Calculated properties

CsZnAlAs2 [Cmme] was studied in r2SCAN+rVV10, where its B0 equals 25 GPa.

SrCe2Se4 [I-42d] was studied in r2SCAN+rVV10, where its enthalpy of formation equals -2.3 eV per atom.

Within r2SCAN with spin–orbit coupling, electrons in SrBAsO5 [P3121] is found to have a S (300 K, doping 1e+18 cm⁻³) of -412 uV/K, a S (300 K, doping 1e+19 cm⁻³) of -220 uV/K and a S (300 K, doping 1e+20 cm⁻³) of -73 uV/K.

Within HSE, Sr(Hf)–Ta(Hf) in ordered Hf0.5Zr0.5O2 [Pc] (an ordered alloy) (remark: the host may rearrange around Sr_Hf–Ta_Hf(+1)) is found to have a metastable (+/0) defect level above the top of the valence band of 1.27 eV and a metastable (+/0) defect level below the bottom of the conduction band of 4.31 eV.

ordered W0.25Mo0.75Te0.5Se0.5S [P3m1] (at 300 K) was studied in r2SCAN+rVV10, where its wavenumber below which vibrational modes carry 50% of the heat current equals 86 cm-1 and its wavenumber below which vibrational modes carry 90% of the heat current equals 136 cm-1.

Within GGA-PBEsol, CaIn2As2 [P6_3/mmc] is found to have a single-crystal elastic constant C44 of 28.22 GPa, a Poisson's ratio (Voigt–Reuss–Hill average) of 0.248, a longitudinal sound velocity vl (polycrystalline) of 4.196 km/s, an aggregate shear-wave velocity VS of 2.430 km/s and a Debye temperature ΘD from the average sound velocity of 270.2 K.

SrMg2Ge2 [I4/mmm] was studied in r²SCAN, where its lightness in the CIE L*a*b* color space equals 76, its CIELAB a* (+ red, − green) equals -2, its CIELAB b* equals 3 and its colour coordinate C* (CIELAB) equals 3.

Within HSE06 with spin–orbit coupling, mobile electrons in ordered GeSe0.5S0.5 [P2_1/m] is found to have a S (300 K, doping 1e+18 cm⁻³) of -590 uV/K, a S (300 K, doping 1e+19 cm⁻³) of -393 uV/K, a S (300 K, doping 1e+20 cm⁻³) of -199 uV/K and a S (300 K, doping 1e+21 cm⁻³) of -46 uV/K.

Within r²SCAN, LiAg6Au [Fm-3m] is found to have a magnetic moment of 0.0 μB/atom.

Y3Ru3Zn8 [Immm] was studied in r²SCAN, where its cell volume per atom equals 17 A^3/atom.

Ni4Ge3Si [P21/m] was studied in r²SCAN, where its percentage change in lattice constant a for a volume change of 1% equals 0.23, its percentage b-axis strain at 1% volumetric strain equals 0.34 and its percent c-axis strain at 1% volumetric strain equals 0.43.

MnPt2Sn4 [R-3m] was studied in r²SCAN, where its number of electrons in occupied 5p states per Sn atom equals 2.6 and its normalized first moment of the occupied Sn 5p projected density of states about EF equals -3.56 eV.

Ta3AlB8 [P6/mmm] was studied in r²SCAN, where its σ_abs/V for a small spherical nanoparticle in water at λ = 400–700 nm equals 15 μm²/μm³ and its σ_abs/V for a small spherical nanoparticle in water at λ = 700–1350 nm equals 4.4 μm²/μm³.

Sr2CaTeO6 [R-3] was studied in r²SCAN, where its me* (∥ ab) equals 0.55 m0 and its me*[001] equals 0.49 m0.

Within r²SCAN, Ba3CrO6 [Cmc2_1] is found to have a static dielectric constant κ of 11.

The point defect V(O) in LuBi3O6 [R-3] (site 18f at 0.02 0.17 0.87) was studied in HSE (remark: further charges may be stable), where its (2+/0) defect level above the top of the valence band equals 2.40 eV and its (2+/0) defect level below the bottom of the conduction band equals 1.05 eV.

MoBr4 [C2/m] was studied in HISS, where its largest local magnetic moment (spin contribution) equals 0.941 Bohr magnetons.

CaMg2ZnF8 [Cmmm] (at 300 K) was studied in r²SCAN, where its lattice thermal conductivity equals 6.3 W/(m·K), its κ_lat without phonon-isotope scattering equals 6.4 W/(m·K), its lattice contribution to the thermal conductivity with 100 nm grains equals 5.2 W/(m·K), its thermal diffusivity due to phonons equals 2.2 mm²/s, its CV equals 2.86 MJ/(m³ K) and its Cv-weighted anharmonic phonon linewidth as % of frequency equals 3.0.

In3Se [Imm2] was studied in r2SCAN+rVV10, where its plasma frequency equals 5.54 eV, its root-mean-square Fermi velocity equals 9.97 ×10⁵ m/s, its ρλ equals 16.8 ×10⁻¹⁶ Ω m², its minimum unscreened plasma frequency equals 4.24 eV, its Drude plasma energy (maximum over directions) equals 6.37 eV and its ρλ product along the best axis equals 13.5 ×10⁻¹⁶ Ω m².

Zr6Rh2N [P2_1/c] was studied in r²SCAN, where its mean atoms-in-molecules (AIM) charge on Zr equals 1.16 e, its mean atoms-in-molecules (AIM) charge on Rh equals -2.51 e and its mean atoms-in-molecules (AIM) charge on N equals -1.97 e.

PdB2O4 [I-42d] was studied in r²SCAN, where its largest linear electro-optic coefficient equals 0.09 pm/V, its largest EO figure of merit n³r equals 0.79 pm/V and its maximum n³r/ε with ε along the applied field equals 0.12 pm/V.

Within r²SCAN, MoNi5Cu2 [I4/mmm] is found to have a number of electrons in occupied 4d states per Mo atom of 5.4, a normalized first moment of the occupied Mo 4d projected density of states about EF of -3.72 eV, a number of electrons in occupied 3d states per Ni atom of 8.8, a normalized first moment of the occupied Ni 3d projected density of states about EF of -2.13 eV, a number of electrons in occupied 3d states per Cu atom of 9.8 and a normalized first moment of the occupied Cu 3d projected density of states about EF of -2.84 eV.

ordered TiGe0.5Si0.5 [P2_1/m] (at 300 K) was studied in r²SCAN, where its wavenumber below which vibrational modes carry 50% of the heat current equals 99 cm-1 and its wavenumber below which vibrational modes carry 90% of the heat current equals 222 cm-1.

Within r²SCAN, La on Zr's site next to interstitial F in monoclinic ZrO2 [P21/c] (remark: F_i can rearrange into a lower defect) is found to have an Eb for La(Zr)^{-} + F(i)^{-} -> (La(Zr)–F(i))^{2-} (positive if bound) of 0.51 eV.